- BaPt$_2$Zn$_3$ [C2/m]: r²SCAN number of 5p electrons per barium atom in filled states 6.0, mean energy of the filled barium 5p states measured from the Fermi level -13.67 eV, number of 5d electrons per platinum atom in filled states 9.4, mean energy of the filled platinum 5d states measured from the Fermi level -3.17 eV, number of 3d electrons per zinc atom in filled states 10, mean energy of the filled zinc 3d states measured from the Fermi level -7.40 eV
- Na6Pb3P4S16 [R3m]: r²SCAN number of 6s electrons per lead atom in filled states 1.9, Pb 6s-band center vs. VBM (occupied states) -6.66 eV, number of 6p electrons per lead atom in filled states 1.5, number of 3p electrons per phosphorus atom in filled states 2.8, number of 3p electrons per sulfur atom in filled states 4.7, S 3p-band center vs. VBM (occupied states) -2.10 eV
- Ba$_2$Sr$_3$In$_5$Sn [P$\bar{6}$m2]: r²SCAN number of 5p electrons per barium atom in filled states 6.0, mean energy of the filled barium 5p states measured from the Fermi level -14.57 eV, number of 5s electrons per indium atom in filled states 1.3, mean energy of the filled indium 5s states measured from the Fermi level -5.41 eV, number of 5p electrons per indium atom in filled states 2.6, mean energy of the filled indium 5p states measured from the Fermi level -2.34 eV
- K$_2$NpI$_6$ [R$\bar{3}$]: r2SCAN+rVV10 number of 3p electrons per potassium atom in filled states 6.0, K 3p-band center vs. VBM (occupied states) -12.84 eV, number of 6d electrons per neptunium atom in filled states 2.3, number of 5f electrons per neptunium atom in filled states 4.0, Np 5f-band center vs. VBM (occupied states) -0.56 eV, number of 5p electrons per iodine atom in filled states 5.3
- Ac$_6$WO$_{12}$ [R$\bar{3}$]: r²SCAN number of 2p electrons per oxygen atom in filled states 4.8, O 2p-band center vs. VBM (occupied states) -1.48 eV
- FeRuRhGa [F$\bar{4}$3m]: r²SCAN number of 3d electrons per iron atom in filled states 6.4, mean energy of the filled iron 3d states measured from the Fermi level -3.48 eV, number of 4d electrons per ruthenium atom in filled states 7.5, mean energy of the filled ruthenium 4d states measured from the Fermi level -2.19 eV, number of 4d electrons per rhodium atom in filled states 8.4, mean energy of the filled rhodium 4d states measured from the Fermi level -2.76 eV
- Ba$_2$Pd$_6$AlGe [C2/m]: r²SCAN number of 4s electrons per germanium atom in filled states 1.4, mean energy of the filled germanium 4s states measured from the Fermi level -9.19 eV, number of 4p electrons per germanium atom in filled states 3.0, mean energy of the filled germanium 4p states measured from the Fermi level -3.14 eV
- PtSiP [P21]: r²SCAN number of 5d electrons per platinum atom in filled states 8.7, Pt 5d-band center vs. VBM (occupied states) -4.85 eV, number of 3p electrons per silicon atom in filled states 2.6, Si 3p-band center vs. VBM (occupied states) -4.07 eV, number of 3p electrons per phosphorus atom in filled states 3.5, P 3p-band center vs. VBM (occupied states) -4.20 eV
- CaTiO3 [P4mm]: r²SCAN number of 3d electrons per titanium atom in filled states 2.0, Ti 3d-band center vs. VBM (occupied states) -3.37 eV, number of 2p electrons per oxygen atom in filled states 5.1, O 2p-band center vs. VBM (occupied states) -2.36 eV
- LaRhAl$_2$ [Cmcm]: r²SCAN number of 5d electrons per lanthanum atom in filled states 2.1, mean energy of the filled lanthanum 5d states measured from the Fermi level -2.56 eV, number of 4f electrons per lanthanum atom in filled states 0.2, mean energy of the filled lanthanum 4f states measured from the Fermi level -1.82 eV, number of 4d electrons per rhodium atom in filled states 8.4, mean energy of the filled rhodium 4d states measured from the Fermi level -2.97 eV
- BaIn$_4$Ga [Cmcm]: r²SCAN number of 4s electrons per gallium atom in filled states 1.2, mean energy of the filled gallium 4s states measured from the Fermi level -6.26 eV, number of 4p electrons per gallium atom in filled states 2.3, mean energy of the filled gallium 4p states measured from the Fermi level -3.43 eV
- Cu2S2O7 [C2/c]: r²SCAN number of 3d electrons per copper atom in filled states 9.7, Cu 3d-band center vs. VBM (occupied states) -0.83 eV, number of 3p electrons per sulfur atom in filled states 1.2, S 3p-band center vs. VBM (occupied states) -8.72 eV, number of 2p electrons per oxygen atom in filled states 4.7, O 2p-band center vs. VBM (occupied states) -5.85 eV
- Mg$_4$NiRh$_5$ [P4/mmm]: r²SCAN number of 3d electrons per nickel atom in filled states 8.6, mean energy of the filled nickel 3d states measured from the Fermi level -2.38 eV, number of 4d electrons per rhodium atom in filled states 8.7, mean energy of the filled rhodium 4d states measured from the Fermi level -1.99 eV
- Fe$_4$GaAl$_3$ [Pmmm]: r²SCAN number of 3p electrons per aluminum atom in filled states 2.5, mean energy of the filled aluminum 3p states measured from the Fermi level -4.35 eV
- NbNi$_2$P$_2$ [P$\bar{3}$m1]: r²SCAN number of 4d electrons per niobium atom in filled states 4.4, mean energy of the filled niobium 4d states measured from the Fermi level -3.18 eV, number of 3d electrons per nickel atom in filled states 8.8, mean energy of the filled nickel 3d states measured from the Fermi level -2.62 eV, number of 3p electrons per phosphorus atom in filled states 3.8, mean energy of the filled phosphorus 3p states measured from the Fermi level -5.05 eV
- Y$_4$CuGa$_{12}$ [Im$\bar{3}$m]: r²SCAN number of 4p electrons per gallium atom in filled states 2.0, mean energy of the filled gallium 4p states measured from the Fermi level -3.57 eV